Simulation summary

## In$_2$O(PO$_4$) (P$\bar{1}$, triclinic), F$_{O}$ center, 2i site, fractional coordinates 0.26, 0.99, 0.04, growth regime where this defect forms most readily
r2SCAN with HSE06 band edges results
formation energy with the Fermi level at midgap: -0.64 eV

## RbCeSiS$_4$ (P2$_1$, monoclinic)
HSE06 results
calculated band-gap energy: 3.6 eV

## C$_{10}$H$_9$Br$_4$N$_3$Pt (P2$_1$/m, monoclinic)
r2SCAN+rVV10 shifted to the HSE06 gap results
calculated energy difference ΔE (absorption onset minus band gap): 0.15 eV
threshold energy for direct absorption of 10 per micrometer: 2.47 eV
direct absorption coefficient at 589 nm: 1.1 per μm
theoretical maximum power conversion efficiency of a 0.5 μm thick solar cell from direct absorption: 19.7 %

## ScWMoO$_6$ (scandium tungsten molybdenum oxide) (P$\bar{3}$1c, trigonal), at T = 600 K
r2SCAN+U results
median mean free path of heat-carrying phonons: 47 nm
median group velocity v$_g$ of the heat carriers: 3.3 km s⁻¹
median lifetime of heat-carrying phonons: 13 ps

## (001) Cu$_2$MgGeTe$_4$ surface (I$\bar{4}$2m, tetragonal)
r2SCAN results
γ$_{surf}$: 0.3 J/m²

## La$_2$ScPt$_4$Ge$_3$ (lanthanum scandium platinum germanide) (P$\bar{4}$m2, tetragonal)
r2SCAN results
calculated band-gap energy: 0.0 eV

## Pd$_4$SiP (Pnma, orthorhombic)
r2SCAN results
volume per atom: 14 Å³ per atom

## ZrTaNi$_2$ intermetallic (Amm2, orthorhombic)
r2SCAN results
bare plasma frequency ω$_{pl}$: 3.16 eV
rms Fermi velocity ⟨v_F²⟩^(1/2): 2.75 ×10⁵ m/s
interconnect figure of merit ρλ: 14.9 ×10⁻¹⁶ Ω m²
smallest intraband plasma frequency: 2.68 eV
highest plasma frequency ω$_p$ in any direction: 3.68 eV
product of bulk resistivity and mean free path (ρ$_{0λ}$) along the optimal axis: 11.9 ×10⁻¹⁶ Ω m²

## Pt(111)/TiO$_2$(110) (rutile type)
r2SCAN+rVV10 results
interfacial distance: 1.99 Å

## Cs$_5$Nb$_2$S$_4$Br$_9$ (Immm, orthorhombic)
r2SCAN+rVV10 and r2SCAN results
frequency of the most intense IR-active phonon: 187 cm-1
intensity of the strongest IR band: 147 km/mol
summed IR intensity ΣI_IR: 1066 km/mol
wavenumber of the highest-lying longitudinal polar phonon: 582 cm-1

## Pnma Ir2Si(001) on Fm-3m CaF2(110)
r2SCAN+rVV10 with HSE06 band edges results
remark: this method failed a lab check: a barrier's change between two metals on one substrate
Schottky barrier height for electrons: 4.16 eV
Schottky barrier height for holes: 5.33 eV

## CuIn$_3$Sb$_2$Te$_2$ (P$\bar{4}$m2, tetragonal)
r2SCAN+rVV10 results
bulk elastic modulus: 49 GPa

## Mg2Zn3SSe4 (R3m), +1.6% biaxial strain in the (10-10) plane, other dimensions held
r2SCAN+D3(BJ) results
strain-induced change in total energy: 5.219 meV atom⁻¹
average in-plane normal stress (+ tensile, − compressive): 2.189 GPa

## CaBi$_2$Sb (calcium bismuth antimonide) (P4/mmm, tetragonal)
r2SCAN+rVV10 results
Sb 5p electron count per atom (filled states): 3.6
occupied Sb 5p band centre relative to E$_F$: -2.65 eV

## ordered Ga$_{0.5}$Al$_{0.5}$Te$_{0.375}$Se$_{0.125}$S$_{0.5}$ (P3m1, trigonal), uniaxially strained by -4.5% along [11$\bar{2}$0]
HSE06+D3 results
calculated min. direct gap: 1.090 eV
strain-induced change in total energy: 16.25 meV atom⁻¹
tension-positive uniaxial stress: -4.457 GPa

## TmPdSn intermetallic (P$\bar{6}$2m, hexagonal)
r2SCAN results
maximum phonon energy: 25 meV